First-principles data

## Ba₄HfO₆ (101̄1) surface (space group R3̄c), O termination above 2 Ba, from the bulk band edges
DFT-HSE06 results
surface ionization potential (IP): 3.86 eV

## β-TeO2 (space group Pbca), (021) surface, ending in O over Te, from the bulk band edges
r2SCAN+rVV10 results
surface ionization potential (IP): 5.87 eV

## ZnGaAlO₄ (001) surface (space group Imma), a half layer of Zn termination above 2 O, from the bulk band edges
DFT-r2SCAN results
surface ionization potential (IP): 6.62 eV

## CsMnI₃ (112̄0) surface (space group P6₃/mmc), a half layer of CsMnI termination above 2 I, from the bulk band edges
DFT-HSE06 results
surface ionization potential (IP): 5.88 eV

## Ag2Cr2O7 (space group P-1), (100) surface, ending in O over O and O, from the bulk band edges
DFT-r2SCAN results
surface ionization potential (IP): 7.08 eV

## PrMoO₄Br (010) surface (space group P1̄), O termination above Br, from the bulk band edges
DFT-HSE06 results
remark: 4f levels left out
surface ionization potential (IP): 7.80 eV

## Hf₃TiS₈, two-dimensional crystal
TM results
ionization potential (IP): 6.34 eV

## Sn5O2(PO4)2 (space group P-1), (010) surface, ending in O over O and 2 Sn, from the bulk band edges
DFT-r2SCAN results
surface ionization potential (IP): 6.27 eV

## Cu2InAlSeS3 (space group P1), (10-1) surface, ending in Cu over Se, from the bulk band edges
DFT-HSE06 results
surface ionization potential (IP): 5.72 eV

## grattarolaite (Fe₃O₃(PO₄)) (space group R3m), (112̄0) surface, a half layer of FeO termination above a half layer of FeO and O, from the bulk band edges
r2SCAN+U results
surface ionization potential (IP): 7.75 eV

## scheelite-type CaMoO₄ (101) surface (space group I4₁/a), CaO termination above O, from the bulk band edges
DFT-HSE06 results
surface ionization potential (IP): 7.11 eV

## Cu2GaCrO4 (space group P-3m1), (01-11) surface, ending in half a plane of Cr over O, from the bulk band edges
r2SCAN+U results
surface ionization potential (IP): 4.32 eV

## Sr2Sb2Te (space group I4/mmm), (101) surface, 8.3 Å film
MS0 results
surface ionization potential (IP): 2.80 eV

## K₃NdV₂O₈ (101̄) surface (space group P2₁/m), KO₃ termination above KV, from the bulk band edges
DFT-r2SCAN results
remark: 4f levels left out
surface ionization potential (IP): 5.87 eV

## Zr₂TiGeO₈ (100) surface (space group Imm2), 9.9 Å film
DFT-PBEsol results
surface ionization potential (IP): 6.92 eV

## Zn₂TeSe (301̄) surface (space group Cm), Zn₂TeSe (out of Zn₃Te₂Se₂) termination above Zn, from the bulk band edges
DFT-HSE06 results
surface ionization potential (IP): 5.85 eV

## TbCrTeO₆ (0001) surface (space group P3̄1c), a half layer of Tb termination above 3 O, from the bulk band edges
r2SCAN+U results
remark: 4f levels left out
surface ionization potential (IP): 7.03 eV

## SrLaAgSTe₂ (010) surface (space group Cmcm), 21.6 Å film
DFT-HSE06 results
surface ionization potential (IP): 4.23 eV

## NaCd₂InS₄ (100) surface (space group I4̄2m), 15.1 Å film
DFT-PBEsol results
surface ionization potential (IP): 5.78 eV

## InSbTe3 (space group Pnma), sheet, 4 layers
HISS results
surface ionization potential (IP): 5.40 eV

## natalyite (NaVSi₂O₆), (110) surface, O termination above VO, from the bulk band edges
DFT-HSE06 results
surface ionization potential (IP): 6.58 eV

## Bi2TiO5 (space group Cmc21), (100) surface, ending in O over Bi, O and TiO, from the bulk band edges
DFT-r2SCAN results
surface ionization potential (IP): 7.50 eV

## Mg4ZnO5 (space group C2/m), (201) surface, ending in half a plane of Zn over O, from the bulk band edges
DFT-r2SCAN results
surface ionization potential (IP): 5.29 eV

## BiTe₂Br₄ (010) surface (space group P1̄), Br termination above BiBr, from the bulk band edges
r2SCAN+rVV10 results
surface ionization potential (IP): 6.76 eV

## Hf₂SnS₅Se (space group Cm), two-dimensional crystal, 2 layers
HISS results
remark: doubtful
surface ionization potential (IP): 7.27 eV

## K2NiF4-type Rb2MgF4 (space group I4/mmm), (100) surface, ending in Rb2MgF4 over Rb2MgF4, from the bulk band edges
DFT-HSE06 results
surface ionization potential (IP): 8.12 eV

## SrSeO4 (space group Cmcm), (001) surface, 11.3 Å film
DFT-HSE06 results
surface ionization potential (IP): 8.47 eV

## PbNiF₆ (011̄2) surface (space group R3̄)
r2SCAN+U results
surface ionization potential (IP): 9.51 eV

## NdFe3(BO3)4 (space group R32), (11-23) surface, ending in O over 2 O and B, from the bulk band edges
DFT-HSE06 results
remark: 4f levels left out
surface ionization potential (IP): 7.61 eV

## Sr₂TeBr₂ (space group R3̄m), two-dimensional crystal, 1 layer
optB88-vdW results
surface ionization potential (IP): 6.04 eV

## Sb₃AsTe₆ (001) surface (space group P2₁/m), Te termination above Sb, Te and Te, from the bulk band edges
r2SCAN+rVV10 results
surface ionization potential (IP): 4.52 eV

## Mg₂SiO₄ (111) surface (space group Pbam)
DFT-r2SCAN results
surface ionization potential (IP): 6.10 eV